Simulation summary

r2SCAN + SOC predicts that electron carriers in VHfO₄F (space group C2/m) has a (S²σ/τ)_max at T = 300 K of 6.0 ×10¹⁰ W/(m K² s), a (S²σ/τ)_max at T = 600 K of 12 ×10¹⁰ W/(m K² s) and a (S²σ/τ)_max at T = 900 K of 16 ×10¹⁰ W/(m K² s). r2SCAN with HSE06 band edges gives the C_N defect in ScY₅N₆ (space group C2/m) (Wyckoff site 8j, x = 0.24, y = 0.34, z = 0.75, optimal growth conditions for forming the defect) a formation energy ΔE_f with the Fermi level at the center of the bandgap of 1.10 eV. PBE+D3 gives cotunnite (PbCl2) (space group Pnma) a formation enthalpy of -1.31 eV/atom. As measured, it has a formation enthalpy of -359.1 kJ/mol (C23, 298 K). r²SCAN gives V3Fe (space group P4/mmm) a DOS at E_F of 0.69 per eV per atom. r2SCAN+rVV10 gives SnMnZnCuSe₄ (space group I4̄) an energy separation to the next valence band of the same spin of 0.71 eV. r²SCAN gives Ga₅CrY (space group P4/mmm) (remark: metallic, and in good metals electrons carry most of the heat) a K/G of 1.55, a longitudinal wave speed c_L of 4.73 km s⁻¹, a S-wave velocity V_S of 2.78 km s⁻¹, a mean acoustic wave velocity of 3.09 km s⁻¹, a Θ_D of 348 K and a glass limit of κ_lat of 0.82 W m⁻¹ K⁻¹. HSE06+D3(BJ) gives the S_Se defect (site 3 of 5) in Ga₇InTe₃Se₅ (space group P3m1) (1 in every 15 substituted) a computed largest gap near E_F of 1.129 eV and a computed highest occupied to lowest unoccupied eigenvalue gap of 1.129 eV. MACE-MPA-0+D3(BJ) (machine-learned potential) predicts that La₂Te₂S (space group R3̄m) ((0001) biaxial strain, ε = +3%) has a volume of 35.4 Å³/atom. r²SCAN predicts that VMo2Mn5B2 (space group P4/mbm) has a net magnetic moment μ of 0.58 Bohr magnetons per atom. r²SCAN gives the (101) facet of U₂N₂Te (space group I4/mmm) (11.0 Å thick film) a vacuum work function of 2.27 eV. HSE gives Ba3Mg2As2F4 (space group I4/mmm) (wavelength: 193) a real part of the complex refractive index at 193 nm from HSE06 bands of 1.06 and a Δn at 193 nm (HSE06 bands) of 0.425. r2SCAN+rVV10 predicts that SnAu₂K₂S₄ (space group P1̄) has a shear modulus of elasticity of 9.6 GPa, a tensile modulus of 25.3 GPa, a Poisson's ratio (μ) of 0.32, a density of 5.03 g/cc, a bulk modulus B of 22.8 GPa and an elastic anisotropy (universal index) of 1.4. As measured, SnAu2K2S4 (P-1) has a density of 4.941 g/cm³ (triclinic, X-ray density from lattice parameters). rev-vdW-DF2 gives InSbSe (space group Pm) a net magnetic moment μ of 0.00 Bohr magnetons per atom. r²SCAN gives NaO₃ (space group P2₁) (uniaxial strain ε = +1% along [001]) a lowest zone-center optical phonon frequency (negative if imaginary) of 82.80 cm-1. PET-OMat-S (machine-learned potential) predicts that AlIrTiCa (space group F4̄3m) has a Voigt–Reuss–Hill shear modulus of 35.60 GPa, a Young's modulus (Voigt–Reuss–Hill average) of 97.02 GPa, an elastic tensor component C11 of 168.6 GPa, an elastic tensor component C12 of 92.06 GPa, an elastic tensor component C44 of 33.94 GPa and a Poisson's ratio (Voigt–Reuss–Hill average) of 0.362. r²SCAN gives La2Pd5Zn4 (space group Fmmm) (remark: metallic, and in good metals electrons carry most of the heat) a K/G of 2.91, a longitudinal wave speed c_L of 4.22 km s⁻¹, a S-wave velocity V_S of 2.05 km s⁻¹, a mean acoustic wave velocity of 2.30 km s⁻¹, a Θ_D of 257 K and a glass limit of κ_lat of 0.65 W m⁻¹ K⁻¹. r²SCAN gives Cd₅MgCa₂BaAsP₅ (space group Cm) a net magnetic moment μ of 0.00 Bohr magnetons per atom. r²SCAN predicts that CsInH₂P₂O₈ (space group P1̄) has an optical dielectric constant of 2.62, an ionic permittivity of 4.60, a refractive index n of 1.62, a linear birefringence of 0.025, a reflectance in the transparent region below the gap of 0.056 and an electronic polarizability of 15.5 Å³ per formula unit. r2SCAN+rVV10 predicts that the (010) surface of Sb2Te2S (space group Pnma) (ending in Sb2Te2S over Sb2Te2S) has a surface formation energy of 0.30 J/m^2. r²SCAN predicts that GaCoY₂ (space group Amm2) has a first-neighbor distance r(Co–Ga) of 2.57 angstrom, a first-neighbor distance r(Y–Co) of 2.94 angstrom and a first-neighbor distance r(Y–Ga) of 2.97 angstrom. LDA predicts that TiCo2B4 (space group Immm) has an electronic DOS in a window of about ±0.2 eV centered on the Fermi energy of 0.462 states/eV per atom. r2SCAN+rVV10 and r2SCAN gives Ge₃F₈ (space group P2₁/c) a phonon frequency ω of the mode with the highest Raman intensity of 626 cm-1, a percentage of the total Raman spectral area in the strongest line of 22, a scattering efficiency of the most intense Raman band of 65 ×10⁻⁹ per cm per sr, a total Raman scattering efficiency of 300 ×10⁻⁹ per cm per sr and a ⟨ε_∞⟩ of 2.75. r2SCAN+U predicts that the (010) surface of MnCrF4 (space group P21/c) (ending in F over F and MnCr) has a displacement of surface fluorine atoms away from the middle of the slab of -0.06 angstrom. HSE predicts that TmAgTe2 (space group P-421m) (remark: 4f levels left out) has a computed bandgap energy of 1.42 eV.